Task: estimate the DFT (r2SCAN) result for GaGeF5 [Immm].
Answer: electron effective mass along a 0.58 mₑ, electron effective mass m_e* along the b direction 0.70 mₑ and effective electron mass in the c direction 2.0 mₑ

Task: estimate the DFT (r2SCAN) result for AlFe4VSi2 [R-3m].
Answer: ab-plane effective electron mass 3.7 mₑ and effective electron mass in the c direction 3.7 mₑ

Q: What does DFT (r2SCAN) give for monoclinic Nb2SrO6?
A: The effective electron mass at 6° to the a* axis is 1.2 mₑ, the electron effective mass at 6° from the c axis is 2.2 mₑ and the electron effective mass m_e* along the b direction is 6.8 mₑ.

Task: estimate the r²SCAN+rVV10 result for C7H13Cl2Mo2NO6 [P-1].
Answer: effective mass of electrons at an angle of 24° to [110] 17 mₑ, electron m* at 21° relative to the a axis 27 mₑ and electron mass 14° off the ab-plane normal 34 mₑ

Q: What does r²SCAN+rVV10 give for SrCa2SnS4 [P2/m]?
A: The electron effective mass m_e* along the b direction is 0.36 mₑ, the effective mass of electrons at an angle of 2° to [101] is 0.39 mₑ and the effective mass of electrons at an angle of 2° to [10−1] is 1.1 mₑ.

Q: What does r²SCAN+rVV10 give for Ba2KBr5 [Immm]?
A: The electron effective mass along a is 0.35 mₑ, the electron effective mass m_e* along the b direction is 0.40 mₑ and the effective electron mass in the c direction is 0.52 mₑ.

Q: What does DFT (r2SCAN) give for SmKF4 [Pnma]?
A: The electron effective mass m_e* along the b direction is 0.66 mₑ, the electron effective mass along a is 0.67 mₑ and the effective electron mass in the c direction is 1.1 mₑ.

Task: estimate the DFT (r2SCAN) result for Ag3B5O9 [P212121].
Answer: electron effective mass m_e* along the b direction 0.76 mₑ, effective electron mass in the c direction 0.87 mₑ and electron effective mass along a 0.90 mₑ